Computed values

- CaAs<sub>2</sub>O<sub>6</sub> (No. 193): DFT-r2SCAN absolute value of the nuclear quadrupole coupling constant of arsenic 10.1 MHz, position of the highest-frequency peak in the arsenic NQR spectrum 5.03 MHz, electric field gradient V<sub>zz</sub> at O -11.4 ×10²¹ V/m², η<sub>Q</sub>(O) 0.84, absolute value of the nuclear quadrupole coupling constant of oxygen 7.03 MHz, position of the highest-frequency peak in the oxygen NQR spectrum 1.91 MHz
- CdZnS<sub>2</sub> (110) surface (No. 26), thickness t = 10.2 Å: MACE-MPA-0 (machine-learned potential) surface energy per unit area 0.32 J/m²
- Y<sub>2</sub>FeO<sub>5</sub> (No. 62): r2SCAN+U (remark: may be too low, without LO-TO splitting) max. phonon frequency 727 cm-1
- CaIrGe3 (I4mm), (101) surface, ending in half a plane of Ca over Ge: DFT-r2SCAN average surface energy of the two slab faces 0.97 J/m², azimuthally averaged mean surface stress (tensile > 0) 0.9 N/m
- BaSrCoO<sub>4</sub> (No. 11): r2SCAN+U mean combined spin moment of each Co atom and the polarization it induces 5 μB
- MoZnAl<sub>2</sub> (No. 119): DFT-r2SCAN ρ 6.17 g/cm³, formation energy with respect to competing phases -16 meV atom⁻¹, energy of cohesion 3.87 eV per atom, DOS(E<sub>F</sub>) 0.06 per eV per atom
- Ni<sub>6</sub>B<sub>2</sub>P (No. 71): DFT-r2SCAN unscreened Drude plasma energy 3.57 eV, unscreened plasma energy (minimum over polarisation directions) 3.19 eV, lowest plasmon frequency 21.78 eV, Q<sub>LSP</sub> (−ε′/ε″) at 633 nm 0.16, α<sub>s</sub> (opaque sample) 39 %, daylight transmittance of a 10 nm film 27 %
- K<sub>2</sub>CdO<sub>2</sub> (No. 60), V<sub>Cd</sub>: r2SCAN with HSE06 band edges zero-phonon line energy E<sub>ZPL</sub> for capture of an electron by the defect with charge -1 0.88 eV, lattice relaxation energy for electron capture by the -1 charge state 0.68 eV, mean energy of the phonons coupled to electron capture by a center of charge -1 41 meV, classical electron capture barrier ΔE<sub>b</sub> (initial charge -1) 0.01 eV